DFT-r2SCAN predicts that Sc₂MgGeC in P4/mmm has an imaginary part of the dielectric constant due to interband transitions at 3 eV of 17 and an imaginary part of the dielectric constant due to interband transitions at 5 eV of 7.9.
DFT-r2SCAN gives titanium rhodium hydride (Ti₂Rh₆H) in Fm3̄m an imaginary part of the dielectric constant due to interband transitions at 3 eV of 27 and an imaginary part of the dielectric constant due to interband transitions at 5 eV of 7.3.
DFT-r2SCAN predicts that intermetallic Au₄InSnBi₂ in Imma has an imaginary part of the dielectric constant due to interband transitions at 0.5 eV of 135, an imaginary part of the dielectric constant due to interband transitions at 0.75 eV of 61, an imaginary part of the dielectric constant due to interband transitions at 1 eV of 38, an imaginary part of the dielectric constant due to interband transitions at 1.25 eV of 30, an imaginary part of the dielectric constant due to interband transitions at 1.5 eV of 29 and an imaginary part of the dielectric constant due to interband transitions at 2 eV of 19.
DFT-r2SCAN predicts that intermetallic ZrTa₂Ga₂ in P4/mbm has an imaginary part of the dielectric constant due to interband transitions at 3 eV of 15 and an imaginary part of the dielectric constant due to interband transitions at 5 eV of 10.
DFT-r2SCAN predicts that intermetallic Fe₂NiPt in Pmmm has an imaginary part of the dielectric constant due to interband transitions at 0.5 eV of 46, an imaginary part of the dielectric constant due to interband transitions at 0.75 eV of 23, an imaginary part of the dielectric constant due to interband transitions at 1 eV of 16, an imaginary part of the dielectric constant due to interband transitions at 1.25 eV of 19, an imaginary part of the dielectric constant due to interband transitions at 1.5 eV of 24 and an imaginary part of the dielectric constant due to interband transitions at 2 eV of 31.
r2SCAN+rVV10 gives PdGe2Te4 in R-3m an imaginary part of the dielectric constant due to interband transitions at 3 eV of 15 and an imaginary part of the dielectric constant due to interband transitions at 5 eV of 6.2.
DFT-r2SCAN gives intermetallic ScTiRuRh in P4mm an imaginary part of the dielectric constant due to interband transitions at 3 eV of 19 and an imaginary part of the dielectric constant due to interband transitions at 5 eV of 12.
DFT-r2SCAN predicts that intermetallic CaCu₄In₈ in I4/mmm has an imaginary part of the dielectric constant due to interband transitions at 0.5 eV of 124, an imaginary part of the dielectric constant due to interband transitions at 0.75 eV of 80, an imaginary part of the dielectric constant due to interband transitions at 1 eV of 83, an imaginary part of the dielectric constant due to interband transitions at 1.25 eV of 63, an imaginary part of the dielectric constant due to interband transitions at 1.5 eV of 46 and an imaginary part of the dielectric constant due to interband transitions at 2 eV of 27.
DFT-r2SCAN gives CaRh4Sn6 in I-42m an imaginary part of the dielectric constant due to interband transitions at 3 eV of 18 and an imaginary part of the dielectric constant due to interband transitions at 5 eV of 9.7.
DFT-r2SCAN predicts that intermetallic PtAg₅ in Cm has an imaginary part of the dielectric constant due to interband transitions at 3 eV of 6.6 and an imaginary part of the dielectric constant due to interband transitions at 5 eV of 4.1.
DFT-r2SCAN predicts that intermetallic Ba₂PtCu₆Ga in R3̄m has an imaginary part of the dielectric constant due to interband transitions at 3 eV of 7.8 and an imaginary part of the dielectric constant due to interband transitions at 5 eV of 5.5.
DFT-r2SCAN gives HfZr2TiN in P4/mmm an imaginary part of the dielectric constant due to interband transitions at 0.5 eV of 60, an imaginary part of the dielectric constant due to interband transitions at 0.75 eV of 36, an imaginary part of the dielectric constant due to interband transitions at 1 eV of 25, an imaginary part of the dielectric constant due to interband transitions at 1.25 eV of 22, an imaginary part of the dielectric constant due to interband transitions at 1.5 eV of 22 and an imaginary part of the dielectric constant due to interband transitions at 2 eV of 20.
DFT-r2SCAN predicts that intermetallic Tc₂Al in I4/mmm has an imaginary part of the dielectric constant due to interband transitions at 0.5 eV of 4.7, an imaginary part of the dielectric constant due to interband transitions at 0.75 eV of 7.3, an imaginary part of the dielectric constant due to interband transitions at 1 eV of 12, an imaginary part of the dielectric constant due to interband transitions at 1.25 eV of 15, an imaginary part of the dielectric constant due to interband transitions at 1.5 eV of 21 and an imaginary part of the dielectric constant due to interband transitions at 2 eV of 29.
DFT-r2SCAN predicts that intermetallic Pd₂Pt₅Ga in Pbam has an imaginary part of the dielectric constant due to interband transitions at 0.5 eV of 153, an imaginary part of the dielectric constant due to interband transitions at 0.75 eV of 103, an imaginary part of the dielectric constant due to interband transitions at 1 eV of 66, an imaginary part of the dielectric constant due to interband transitions at 1.25 eV of 48, an imaginary part of the dielectric constant due to interband transitions at 1.5 eV of 36 and an imaginary part of the dielectric constant due to interband transitions at 2 eV of 23.
DFT-r2SCAN predicts that La3Ni2Zn2 in C2/m has an imaginary part of the dielectric constant due to interband transitions at 0.5 eV of 72, an imaginary part of the dielectric constant due to interband transitions at 0.75 eV of 50, an imaginary part of the dielectric constant due to interband transitions at 1 eV of 40, an imaginary part of the dielectric constant due to interband transitions at 1.25 eV of 33, an imaginary part of the dielectric constant due to interband transitions at 1.5 eV of 24 and an imaginary part of the dielectric constant due to interband transitions at 2 eV of 17.
DFT-r2SCAN gives strontium lanthanum palladium arsenide (SrLa₂Pd₄As₄) in Pmmm an imaginary part of the dielectric constant due to interband transitions at 0.5 eV of 14, an imaginary part of the dielectric constant due to interband transitions at 0.75 eV of 28, an imaginary part of the dielectric constant due to interband transitions at 1 eV of 23, an imaginary part of the dielectric constant due to interband transitions at 1.25 eV of 19, an imaginary part of the dielectric constant due to interband transitions at 1.5 eV of 18 and an imaginary part of the dielectric constant due to interband transitions at 2 eV of 14.
r2SCAN+rVV10 predicts that thallium lead bismuth selenide (Tl₃Pb₂BiSe₆) in C2/m has an imaginary part of the dielectric constant due to interband transitions at 0.5 eV of 16, an imaginary part of the dielectric constant due to interband transitions at 0.75 eV of 7.7, an imaginary part of the dielectric constant due to interband transitions at 1 eV of 2.9, an imaginary part of the dielectric constant due to interband transitions at 1.25 eV of 3.9, an imaginary part of the dielectric constant due to interband transitions at 1.5 eV of 18 and an imaginary part of the dielectric constant due to interband transitions at 2 eV of 8.4.
DFT-r2SCAN predicts that yttrium iridium copper carbide (Y₂IrCuC) in P4/mmm has an imaginary part of the dielectric constant due to interband transitions at 3 eV of 11 and an imaginary part of the dielectric constant due to interband transitions at 5 eV of 6.7.
DFT-r2SCAN predicts that intermetallic Ta₄Nb₅W in P4/mmm has an imaginary part of the dielectric constant due to interband transitions at 3 eV of 19 and an imaginary part of the dielectric constant due to interband transitions at 5 eV of 23.
DFT-r2SCAN gives ScNi4Ir in F-43m an imaginary part of the dielectric constant due to interband transitions at 3 eV of 14 and an imaginary part of the dielectric constant due to interband transitions at 5 eV of 6.8.
DFT-r2SCAN predicts that intermetallic LaNiPdAl in P6₃mc has an imaginary part of the dielectric constant due to interband transitions at 0.5 eV of 67, an imaginary part of the dielectric constant due to interband transitions at 0.75 eV of 40, an imaginary part of the dielectric constant due to interband transitions at 1 eV of 26, an imaginary part of the dielectric constant due to interband transitions at 1.25 eV of 14, an imaginary part of the dielectric constant due to interband transitions at 1.5 eV of 15 and an imaginary part of the dielectric constant due to interband transitions at 2 eV of 17.
DFT-r2SCAN predicts that intermetallic V₃Ru in Cmcm has an imaginary part of the dielectric constant due to interband transitions at 0.5 eV of 91, an imaginary part of the dielectric constant due to interband transitions at 0.75 eV of 68, an imaginary part of the dielectric constant due to interband transitions at 1 eV of 54, an imaginary part of the dielectric constant due to interband transitions at 1.25 eV of 48, an imaginary part of the dielectric constant due to interband transitions at 1.5 eV of 42 and an imaginary part of the dielectric constant due to interband transitions at 2 eV of 35.
DFT-r2SCAN predicts that intermetallic LaRhPt₂ in R3̄m has an imaginary part of the dielectric constant due to interband transitions at 3 eV of 15 and an imaginary part of the dielectric constant due to interband transitions at 5 eV of 7.5.
DFT-r2SCAN predicts that intermetallic SrSn₄ in Cmcm has an imaginary part of the dielectric constant due to interband transitions at 3 eV of 9.8 and an imaginary part of the dielectric constant due to interband transitions at 5 eV of 4.4.